Simulation summary

Calculations on Bi3Mg7N2 [Cmmm, #65] with r2SCAN+rVV10 yield a mass per unit volume of 5.89 g/cm3. Calculations on the germanium (001)–pentatitanium trisilicide interface with r2SCAN with HSE06 band edges yield an n-type barrier height of 0.55 eV and a p-type barrier height of 0.10 eV. With r2SCAN+U, we obtain for the (010) surface of wolframite-type MnMoO4 [P2/c] a VBM depth below vacuum of 6.06 eV. Calculations on CH7F5N6O2S [P-1, #2] (pressurized to 1 GPa) with CHGNet 0.3.0+D3(BJ) (machine-learned potential) (remark: doubtful: it relaxed to a cell whose proportions differ from the given one's by over 8%) yield a lowest zone-centre optic mode frequency (negative when imaginary) of 49.75 cm⁻¹. With r2SCAN+rVV10, we obtain for Pa2CsCl8 [P-1, #2] a distance to the convex hull of 25 meV/atom, a cohesion energy of 4.56 eV atom⁻¹, a mass per unit volume of 4.18 g/cm3 and a formation energy per atom including spin-orbit coupling of -2.276 eV atom⁻¹. Calculations on BeCsCl3 [C2/m, #12] with r2SCAN+rVV10 yield a vibrational free energy at 50 K of 38 meV/atom, a vibrational free energy at 100 K of 32 meV/atom, a vibrational free energy at 200 K of 9 meV/atom, a vibrational free energy at 298 K of -24 meV/atom, a vibrational free energy at 600 K of -164 meV/atom and a vibrational free energy at 1000 K of -409 meV/atom. Calculations on Sc4PN2 [Cmcm, #63] with DFT-r2SCAN yield a nearest-neighbour bond length d(Sc–N) of 2.16 Å and a nearest-neighbour bond length d(Sc–P) of 2.57 Å. Calculations on Ir2MoTa [I-4m2, #119] with DFT-HSE06 yield a heat of formation of -0.39 eV atom⁻¹. Calculations on GaCsH2 [Pnma, #62] with r2SCAN shifted to the HSE06 gap yield a theoretical energy difference ΔE (absorption onset minus band gap) of 0.01 eV, a direct absorption onset at α = 10 μm⁻¹ of 2.06 eV and an ideal solar cell efficiency η (thickness L = 0.5 μm, direct absorption) of 23.5 %. Calculations on a neutral vanadium-site vacancy (v_V) in alpha-V2Cu3O8 [P-1, #2] with r2SCAN+U yield a M_tot(with vacancy) − M_tot(pristine) of 1 μB. Calculations on RuPtCuSi [F-43m] with DFT-r2SCAN yield a volume per atom of 12.8 Å3/atom. With DFT-r2SCAN, we obtain for LiNbO3-type TiZnO3 a one-dimensional r.m.s. amplitude of vibration of zinc atoms at 0 K of 0.043 Å, a one-dimensional r.m.s. amplitude of vibration of titanium atoms at 0 K of 0.038 Å and a one-dimensional r.m.s. amplitude of vibration of oxygen atoms at 0 K of 0.055 Å.